Simulation summary

We ran PBEsol on K2Nb2Si3O12 (P213, no. 198) and found that its ρ is 3.41 g/cm³. When Na2Ag2Ge (Fdd2, no. 43) is calculated with r2SCAN, the ρ is 4.82 g/cm³ and the atomization energy per atom is 2.46 eV atom⁻¹. We ran r2SCAN+rVV10 on cubic perovskite potassium trifluoromanganate (Pm-3m, no. 221) and found that its ρ is 3.47 g/cm³, its energy relative to competing phases is -23 meV per atom and its atomization energy per atom is 4.44 eV atom⁻¹. When KMnF3 (Pm-3m) is measured, the density is 3.42 g/cm³ (perovskite). We ran r2SCAN on Sc4PtSi (P21/m, no. 11) and found that its ρ is 5.46 g/cm³, its energy relative to competing phases is 42 meV per atom, its atomization energy per atom is 5.25 eV atom⁻¹ and its Fermi-level density of states is 0.72 per eV per atom. When KV(SO4)2 (R-3, no. 148) is calculated with r2SCAN, the ρ is 2.97 g/cm³, the energy relative to competing phases is -49 meV per atom and the atomization energy per atom is 4.76 eV atom⁻¹. We ran r2SCAN on Sc2Ir5GaB2 (P4/mbm, no. 127) and found that its ρ is 14.24 g/cm³, its energy relative to competing phases is -88 meV per atom, its atomization energy per atom is 6.80 eV atom⁻¹ and its Fermi-level density of states is 0.11 per eV per atom. When CdFe2S4 (P-421m, no. 113) is calculated with r2SCAN, the ρ is 3.72 g/cm³, the energy relative to competing phases is 106 meV per atom and the atomization energy per atom is 3.68 eV atom⁻¹. We ran r2SCAN+U on K2NaCoF6 (Immm) and found that its ρ is 3.25 g/cm³.